First-principles data

ScYB₄ (Immm)
functional: r2SCAN meta-GGA
energy above the convex hull: 42 meV per atom
crystal binding energy relative to isolated atoms: 6.21 eV/atom
DOS at EF: 0.29 per eV per atom
Sommerfeld constant without mass enhancement: 4.14 mJ/(mol K²)
crystal density: 4.40 g cm⁻³